Computed values

formula  symmetry  functional  vibrational entropy at 50 K [J/(mol K)]  vibrational entropy at 100 K [J/(mol K)]  vibrational entropy at 200 K [J/(mol K)]  vibrational entropy at 298 K [J/(mol K)]  vibrational entropy at 600 K [J/(mol K)]  vibrational entropy at 1000 K [J/(mol K)]  experiment
trigonal CaAg₂S₂  P3̄m1, trigonal  r2SCAN meta-GGA  32.5  79.0  148.0  194.0  279.0  342.0  -
orthorhombic lanthanum aluminium oxide (LaAlO3)  Cmcm, orthorhombic  r2SCAN meta-GGA  6.0  24.5  63.5  96.5  169.5  229.5  -
monoclinic Sm₂Ta₂O₇Cl₂  C2/m, monoclinic  r2SCAN meta-GGA  21  77  196  292  493  651  -
HP2-SiS2  P21/c  r2SCAN meta-GGA  6.9  21.3  48.6  70.8  117.0  153.9  SiS2 (Ibam): standard entropy 80 J/(mol K)
orthorhombic Ho₂SiO₄Se  Pbcm, orthorhombic  r2SCAN meta-GGA  16.8  53.6  122.4  176.8  294.4  390.4  -
triclinic Nb₂S₉  P1̄, triclinic  r2SCAN+rVV10  31  87  198  286  463  600  -
spodumene (LiAlSi₂O₆)  -  r2SCAN meta-GGA  4  21  76  131  263  378  standard entropy 129 J/(mol K) (α-spodumene, 298 K)
hexagonal ThIrGa  P6̄2m, hexagonal  r2SCAN meta-GGA  19.2  53.1  98.7  127.5  179.1  217.2  -
Tm₂V₂O₇ pyrochlore  -  r2SCAN+U  23  68  161  238  405  539  -
(H3O)NO3  Pna21  r2SCAN+rVV10  11.2  35.2  75.2  106.4  184.0  260.0  -
tetragonal Sc₅GeTe₄  I4/m, tetragonal  r2SCAN meta-GGA  45  136  277  370  540  667  -
monoclinic GePO₃F  P2₁/c, monoclinic  r2SCAN+rVV10  14.4  39.0  84.6  121.8  204.0  274.2  -
orthorhombic AgMgF₃  Pnma, orthorhombic  r2SCAN meta-GGA  15.5  45.0  98.0  138.0  218.5  281.0  -
hexagonal AgCuSc₂O₄  P6̄m2, hexagonal  r2SCAN meta-GGA  19.2  54.4  122.4  180.0  302.4  400.8  -
orthorhombic MnPt₅  Cmmm, orthorhombic  r2SCAN meta-GGA  27.0  85.8  173.4  229.8  332.4  408.6  -
monoclinic CrPSe₂S₂  C2/m, monoclinic  r2SCAN+rVV10  16.2  52.2  118.8  168.0  265.2  340.2  -